Calculated properties

Zr2CuAs4 (P-4m2, No. 115) ((001) plane strained biaxially by +0.75%) was studied in DFT-r2SCAN, where its minimum optical phonon frequency ω_min at the Γ point (imaginary modes negative) equals 82.76 cm-1. stannite Cu2CdSnTe4 (+1.6% [001] uniaxial strain, lateral dimensions fixed) was studied in DFT-r2SCAN, where its minimum optical phonon frequency ω_min at the Γ point (imaginary modes negative) equals 45.84 cm-1. Sc2SbTe (P4/mmm) was studied in WC, where its minimum optical phonon frequency ω_min at the Γ point (imaginary modes negative) equals 25.65 cm-1. LaIr3Ni2 (P6/mmm, No. 191) was studied in DFT-PBEsol, where its minimum optical phonon frequency ω_min at the Γ point (imaginary modes negative) equals 63.69 cm-1, its phonon-induced electrical resistivity parallel to the basal plane at 300 K equals 23.27 μΩ cm, its c-axis electron-phonon resistivity at 300 K equals 25.68 μΩ cm, its electron-phonon interaction constant lambda equals 0.460 and its mean free path of electrons at 300 K equals 4.277 nm. Be3ZnSeTe3 (R3m) was studied in DFT-r2SCAN, where its minimum optical phonon frequency ω_min at the Γ point (imaginary modes negative) equals 45.06 cm-1. Within DFT-PBEsol, MgCdSTe (P3m1) is found to have a minimum optical phonon frequency ω_min at the Γ point (imaginary modes negative) of 37.79 cm-1. Within DFT-r2SCAN, HfPd2In (P4/mmm, No. 123) (-0.75% [100] uniaxial strain) is found to have a minimum optical phonon frequency ω_min at the Γ point (imaginary modes negative) of 84.02 cm-1. Ba2CuSi (R3m, No. 160) was studied in DFT-HSE06, where its minimum optical phonon frequency ω_min at the Γ point (imaginary modes negative) equals 61.72 cm-1.